First-principles data

[r2SCAN] monoclinic TaSrO2N [Cc, monoclinic] (remark: signs depend on the cell's orientation): piezoelectric polarisation per unit strain, e11 = -0.79 C/m², piezoelectric polarisation per unit strain, e12 = -4.16 C/m², piezoelectric polarisation per unit strain, e13 = -3.08 C/m², piezoelectric polarisation per unit strain, e15 = 3.80 C/m², piezoelectric polarisation per unit strain, e24 = 0.38 C/m², piezoelectric polarisation per unit strain, e26 = 0.95 C/m²
[r2SCAN] hexagonal Zr3O(11-21) slab [P6322, hexagonal], terminated by 3 Zr over O and, on the other side, terminated by O over 3 Zr: average surface formation energy = 1.78 J/m^2, mean direction-averaged surface stress (tensile positive) = 1.8 N/m
[PBEsol] Fe3Pt [P63/mmc], (0001) surface, 14.9 Å film: E_vac − EF = 5.0 eV
[r²SCAN+rVV10 with HSE06 band edges] trigonal HgTe [P3221, trigonal], tellurium interstitial: (0/2+) transition level above the valence band = 0.31 eV, (0/2+) transition level below the conduction band = 0.65 eV